DFT results

Fe2Co [P-3m1, No. 164], +3% biaxial strain parallel to (0001) by EAM (force field) (remark: without LO-TO splitting) → maximum zone-center phonon frequency (no LO-TO splitting) 315 cm⁻¹
Zr2PS2 [R-3m] by r2SCAN+rVV10 → area-normalized exfoliation energy 20.8 meV/Å², exfoliation energy E_exf 49 meV per atom, monolayer DOS at EF 0.33 per eV per atom, monolayer work function 5.58 eV, layer thickness z_max − z_min from atomic coordinates 6.02 Å
CsZn4As3(001) surface [P4/mmm, No. 123] by r2SCAN+rVV10 → γ_surf 0.4 J m⁻²
Pd5Al3 [Pbam] by r2SCAN → rms atomic displacement of palladium per Cartesian direction at 0 K 0.037 Å, rms atomic displacement of aluminum per Cartesian direction at 0 K 0.053 Å
Fe2O2(TeO3) [P21/c], (100) surface, ending in O over Te by r2SCAN+U → lowest empty surface level below the bottom of the conduction band 0.15 eV, mean of the two principal surface stresses (tension positive) -0.3 N/m
YInSe3 [R3m, No. 160] by r2SCAN+rVV10 shifted to the HSE06 gap → calculated absorption onset relative to the band gap 0.17 eV, direct absorption onset at α = 10 μm⁻¹ 2.84 eV, coefficient of direct absorption for 589 nm light 3.0 per μm, ideal PCE at 0.5 μm absorber thickness (direct transitions only) 26.4 %
ZnO/Mg0.3125Zn0.6875O on GaN(10−10) by HSE06 with spin–orbit coupling → conduction band offset of Mg0.3125Zn0.6875O with respect to ZnO 0.390 eV, calculated energy gap of ZnO 2.47 eV, calculated energy gap of Mg0.3125Zn0.6875O 3.13 eV
half-Heusler ScPtSb [F-43m, No. 216], gap: HSE06, wavelength: 365, period: 100, width: 30, height: 150 by PBEsol with the gap of HSE06, with independent particles → film n at 365 nm 3.80, k_film(365 nm) 3.00
In2SnBi2 [C2/m, No. 12] by rev-vdW-DF2 → E_form 0.0 eV atom⁻¹
RuGa2 [Fddd, No. 70] by G0W0 from r2SCAN → calculated Eg^G₀W₀ 0.56 eV; vs measured: band gap 0.42 eV
Bi5V2O12 [C2, No. 5] by r2SCAN+U shifted to the HSE06 gap → calculated absorption onset relative to the band gap 0.01 eV, direct absorption onset at α = 10 μm⁻¹ 3.19 eV, coefficient of direct absorption for 589 nm light 0.00 per μm, ideal PCE at 0.5 μm absorber thickness (direct transitions only) 10.5 %
Hf2ZnAl3 [R-3m, No. 166] by r2SCAN → ⟨ε2^inter⟩ (800–2500 nm) 29
TlIrTeO6 [Imma, No. 74] by r2SCAN → largest sphere-integrated spin magnetisation 0.67 μ_B, avg. spin splitting (VBM − 1 eV to VBM) 0.046 eV, average spin splitting within 1 eV above the conduction band minimum 0.072 eV, altermagnetic stabilisation energy, min E_other − min EAM 0.4 meV per magnetic atom
Au3Cu [P63/mmc, No. 194] by r2SCAN → density of electronic states g(E) within roughly 0.2 eV on either side of the Fermi level 0.289 states/eV per atom
SrBi2O6 [P-31m, No. 162], hole transport by r2SCAN with spin–orbit coupling (remark: The holes are so heavy that they may hop rather than move in bands, which the calculation assumes) → peak thermoelectric power factor per relaxation time at 300 K 16 ×10¹⁰ W/(m K² s), peak thermoelectric power factor per relaxation time at 600 K 20 ×10¹⁰ W/(m K² s), peak thermoelectric power factor per relaxation time at 900 K 21 ×10¹⁰ W/(m K² s)
HfTe [P4/nmm, No. 129] by LDA (VWN) → density of electronic states g(E) within roughly 0.2 eV on either side of the Fermi level 0.639 states/eV per atom, ⟨vF⟩ 3.136 10⁵ m/s
La5Co2Te2 [Cmcm, No. 63] by r2SCAN+rVV10 → density of states at the Fermi energy 0.61 per eV per atom
PrCuS2 [P21/c, No. 14] by r2SCAN → high-frequency relative permittivity 8.58, ε0 − ε∞ 9.63, refractive index 2.93, birefringence 0.147, below-bandgap Fresnel reflectance 0.241, electronic contribution to the polarizability 13.9 Å³ per formula unit
FeTi4S8 [C2/m], (11-1) surface, ending in 2 S over 2 Ti by r2SCAN → mean of the two principal surface stresses (tension positive) 0.4 N/m
zinc-blende GeSi [F-43m], Co on Si's site, in the growth that favours it most by r2SCAN with HSE06 band edges → defect formation energy at the valence band maximum (q = +1) 2.90 eV, defect formation energy at the valence band maximum (q = 0) 2.90 eV, defect formation energy at the valence band maximum (q = -1) 3.39 eV, defect formation energy at the valence band maximum (q = -2) 4.68 eV, defect formation energy at the valence band maximum (q = -3) 6.16 eV
AgCu [R-3m] by HSE06 → calculated E_gap 0.0 eV
FrPbF3 [R3m] by HSE06 with spin-orbit coupling → relative weight of the Rashba component in the HSE06 valence-band-edge spin texture 100 %
Sc5Rh2Ga4 [Pbam], (130) surface by r2SCAN → work function Φ 3.7 eV
CsRbCaI4 [I4mm, No. 107] by r2SCANh → calculated E_gap 4.8 eV
SrGeOS2 [P212121, No. 19], temp. 600 K by r2SCAN → lattice thermal conductivity κL 0.83 W/m-K, isotopically pure κph 0.84 W/m-K, lattice thermal conductivity at a crystallite size of 100 nm 0.75 W/m-K, thermal diffusivity due to phonons 0.49 mm²/s, volumetric heat capacity at constant volume 1.70 MJ/(m³ K), heat-capacity-weighted anharmonic linewidth-to-frequency ratio in percent 6.3
PbSn2SSe2(110) surface [I4/mmm, No. 139], film 11.8 angstroms in thickness by LDA → surface IP 4.3 eV
SmCoGe2 [Cmcm, No. 63] by r2SCAN → reflectance at a wavelength of 450 nm 41 %, reflectance at a wavelength of 550 nm 39 %, reflectance at a wavelength of 633 nm 41 %, reflectance at a wavelength of 650 nm 42 %
CdZn2O3 [Cc, No. 9] by r2SCAN → hole Fröhlich polaron binding energy 97 meV, large-polaron binding energy for electrons 28 meV
CsSCN [Pnma, No. 62], F_S, in equilibrium with the host's decomposition products by r2SCAN+rVV10 with HSE06 band edges → defect formation energy at mid-gap 2.06 eV
Ba4AlSb4 [P42/nmc, No. 137] by r2SCAN+rVV10 → interband contribution to ε2 at 0.5 eV 13, interband contribution to ε2 at 0.75 eV 4.1, interband contribution to ε2 at 1 eV 2.3, interband contribution to ε2 at 1.25 eV 2.8, interband contribution to ε2 at 1.5 eV 4.2, interband contribution to ε2 at 2 eV 5.1
MgZn14Ga [Amm2, No. 38] by r2SCAN → real part of the dielectric constant at a wavelength of 633 nm -39, ε″(633 nm) 48
B3 BeS by MPB, on r2SCAN+rVV10 with the gap of HSE06 → shortest anomalous-dispersion wavelength λ_min of a waveguide 540 nm